First-principles data

FeLaNi [Imma] | r²SCAN | volume of the unit cell 209.2 Å³ | number of atoms in the cell 12 | volume per atom 17.43 Å³
AlRuVO5 [P21/c] | r2SCAN+U | unit cell volume 619.5 Å³ | number of atoms in the cell 64 | volume per atom 9.680 Å³
SrNiO3 [P63mc] | HSE | conventional cell volume (Z = 2) 120.9 Å³
CMgN$_2$Zr$_2$ [P-3m1] | r²SCAN | unit cell volume (6 atoms) 72.30 Å³
B$_4$Cr$_2$Nb [Immm] | GGA-PBEsol | volume of the unit cell (14 atoms) 120.7 Å³ | volume per atom 8.622 Å³
H$_{12}$O$_3$Si$_4$ [P1] | r2SCAN+rVV10 | unit-cell volume (Z = 1) 223.2 Å³
CdCu$_2$La$_2$ [Cmmm] | r²SCAN | unit cell volume (Z = 2) 242.8 Å³
MnNNi$_2$Pt [P4/mmm] | LDA | unit cell volume 52.79 Å³ | number of formula units Z 1
GeMn$_3$ [Pm-3n] | TM (remark: doubtful) | unit cell volume 91.89 Å³ | number of formula units Z 2
LaLu$_3$S$_6$ [P2$_1$/m] | r²SCAN | volume of the conventional unit cell (Z = 2) 458.2 Å³ | volume per atom 22.91 Å³
antifluorite lithium oxide | MS2 | unit-cell volume (Z = 4) 94.44 Å³ | volume per atom 7.870 Å³
Ga$_2$Ge$_2$Sr [P-3m1] | r²SCAN | unit cell volume (5 atoms) 116.0 Å³
InGaAl2Sb4 [Amm2] | GGA-PBEsol | unit cell volume (16 atoms) 484.8 Å³
P$_2$ScTi$_2$Zr [I4mm] | r2SCAN+rVV10 | cell volume (12 atoms) 197.3 Å³
AsCuGeSe [R3m] | r2SCAN+rVV10 | unit-cell volume (hexagonal axes, Z = 3) 257.5 Å³
R-phase bismuth ferrite | HSE | conventional cell volume (hexagonal axes, Z = 6) 376.8 Å³ | volume per atom 12.56 Å³
KSr2Ca2Pt4Zn2P6 [P-3m1] | r²SCAN | conventional cell volume (Z = 1) 359.7 Å³
AgC$_2$F$_6$O$_6$Se$_2$ [P-1] | r2SCAN+D3(BJ) | cell volume (Z = 1) 249.1 Å³
AsPd [P6$_3$/mmc] | r2SCAN+rVV10 | volume of the conventional unit cell (Z = 2) 68.92 Å³
Ca$_2$O$_6$SnZr [Fm-3m] | rigid-ion Morse (force field) | volume of the conventional unit cell (40 atoms) 539.2 Å³
Bi2O2S [P-3m1] | r2SCAN+rVV10 | volume of the conventional unit cell (Z = 1) 91.40 Å³
Au$_3$Ca [P6$_3$/mmc] | r²SCAN | conventional cell volume 158.2 Å³ | number of atoms in the cell 8
HfS$_4$Se$_2$Sn$_3$Te$_2$ [Cm] | r2SCAN+D3(BJ) | unit cell volume 632.5 Å³ | number of formula units Z 2
TaTi$_3$W$_4$ [Cmmm] | GGA-PBE | cell volume (16 atoms) 266.1 Å³